First-principles data

When a Ca vacancy in Ca2TiSnSi2O10 (space group P-1) is calculated with r2SCAN with HSE06 band edges, the photoluminescence linewidth at room temperature for recombination of a conduction-band electron with the defect in charge state -1 is 0.81 eV.
We ran DFT (r2SCAN) on Hf5Si3 (space group P63/mcm) and found that its ωp (E ∥ a) is 2.6 eV and its ħω_p,c is 3.7 eV.
When Sc8Co2In (space group Imm2) is calculated with DFT (r2SCAN), the Sc 3d partial density of states at the Fermi level per eV per Sc atom is 0.55, the Co 3d partial density of states at the Fermi level per eV per Co atom is 0.24, the In 5s partial density of states at the Fermi level per eV per In atom is 0.011 and the In 5p partial density of states at the Fermi level per eV per In atom is 0.18.
When V_B migration in Nb2Ru5GaB2 (space group P4/mbm) (path: the easiest) is calculated with r2SCAN on a learned potential's paths, the diffusion energy barrier is 3.59 eV.
When a neutral Pd vacancy (site 5 of 5) in ScPd14Zn (space group P4/mmm) (supercell size: 32 atoms) is calculated with optB88-vdW, the electronic DOS in a window of about ±0.4 eV centered on the Fermi energy is 1.075 states/eV per atom.
When WSi2N4 on phosphorene is calculated with HSE06 with r2SCAN's spin-orbit shift, the calculated Eg(phosphorene) is 1.554 eV and the calculated Eg(WSi2N4) is 2.730 eV.
When MnNi4Al3 (space group R-3m) is calculated with DFT (r2SCAN), the average QTAIM charge of Mn is 0.58 e, the average QTAIM charge of Ni is -1.52 e and the average QTAIM charge of Al is 1.84 e.
When W2RuAl (space group Cmmm) is calculated with DFT (PBEsol) (remark: doubtful), the avg. Fermi velocity vF is 3.778 10⁵ m/s.